DFT results

crystal, symmetry, method, result
O3OsRa, P63/mmc, r2SCAN, D(E_F) with spin-orbit interaction 0.22 per eV per atom
BiZr8, I4/mmm, r2SCAN, D(E_F) with spin-orbit interaction 1.10 per eV per atom
chalcopyrite CuS2Tl, -, r2SCAN, D(E_F) with spin-orbit interaction 0.006 per eV per atom
Au6Al2Sn, C2/m, r2SCAN, D(E_F) with spin-orbit interaction 0.30 per eV per atom
Pt2RhSn, P4/mmm, r2SCAN, D(E_F) with spin-orbit interaction 0.65 per eV per atom
WPd4Pt4, I4/mmm, r2SCAN, D(E_F) with spin-orbit interaction 0.91 per eV per atom
IrNi3V, Cm, r2SCAN, D(E_F) with spin-orbit interaction 1.08 per eV per atom; cohesive energy per atom with spin-orbit coupling (SOC) 5.16 eV/atom
VW4Mo, P-3m1, r2SCAN, D(E_F) with spin-orbit interaction 0.38 per eV per atom
CsCuCrTe2Se, P21/m, r²SCAN+rVV10, D(E_F) with spin-orbit interaction 0.27 per eV per atom
Au17Ba2, R-3m, r2SCAN, D(E_F) with spin-orbit interaction 0.19 per eV per atom
AuHf2NV, P4/mmm, r2SCAN, D(E_F) with spin-orbit interaction 0.32 per eV per atom
AlCu2Hf2InPd2, P-4m2, r2SCAN, D(E_F) with spin-orbit interaction 0.37 per eV per atom
BaPdSnSi2, I4mm, r2SCAN, D(E_F) with spin-orbit interaction 0.34 per eV per atom
AsBTa2, P63/mmc, r2SCAN, D(E_F) with spin-orbit interaction 0.20 per eV per atom
Cs2HgBr, Cmcm, r²SCAN+rVV10, D(E_F) with spin-orbit interaction 0.43 per eV per atom
FeIr6Mn, P4/mmm, r2SCAN, D(E_F) with spin-orbit interaction 0.86 per eV per atom; cohesive energy per atom with spin-orbit coupling (SOC) 5.94 eV/atom
Pt5ScZn4, P4/mmm, r2SCAN, D(E_F) with spin-orbit interaction 0.29 per eV per atom; cohesive energy per atom with spin-orbit coupling (SOC) 4.29 eV/atom
Ag2Au8Sc, C2/m, r2SCAN, D(E_F) with spin-orbit interaction 0.29 per eV per atom
CrNbTa2, P4/mmm, r2SCAN, D(E_F) with spin-orbit interaction 1.12 per eV per atom; cohesive energy per atom with spin-orbit coupling (SOC) 6.14 eV/atom
Au4Cu3Zn, I4/mmm, r2SCAN, D(E_F) with spin-orbit interaction 0.28 per eV per atom
Ra3YbNb2O9, P-3m1, r2SCAN, D(E_F) with spin-orbit interaction 0.45 per eV per atom
AgSn2Sr2, C2/m, r2SCAN, D(E_F) with spin-orbit interaction 0.37 per eV per atom
Sc2NiPt3, Cmmm, r2SCAN, D(E_F) with spin-orbit interaction 0.33 per eV per atom; cohesive energy per atom with spin-orbit coupling (SOC) 5.73 eV/atom
Al4Au3Ba2Sn, P-4m2, r2SCAN, D(E_F) with spin-orbit interaction 0.48 per eV per atom
La5NiTe2, Pbam, r²SCAN+rVV10, D(E_F) with spin-orbit interaction 0.98 per eV per atom
CuPd4Ta, C2/m, r2SCAN, D(E_F) with spin-orbit interaction 0.42 per eV per atom
Ge2IrLa2, C2/m, r2SCAN, D(E_F) with spin-orbit interaction 0.62 per eV per atom
HfN2Sc, P4/mmm, r2SCAN, D(E_F) with spin-orbit interaction 0.21 per eV per atom; cohesive energy per atom with spin-orbit coupling (SOC) 7.01 eV/atom
Mg3Pt4Zr, Pmma, r2SCAN, D(E_F) with spin-orbit interaction 0.25 per eV per atom; cohesive energy per atom with spin-orbit coupling (SOC) 4.86 eV/atom
AuGdLa2Mg3Pt2, Amm2, r2SCAN, D(E_F) with spin-orbit interaction 0.72 per eV per atom
AuBi2CuEu2, P3m1, r²SCAN+rVV10, D(E_F) with spin-orbit interaction 0.20 per eV per atom
ScMgBi2, R3m, r²SCAN+rVV10, D(E_F) with spin-orbit interaction 0.44 per eV per atom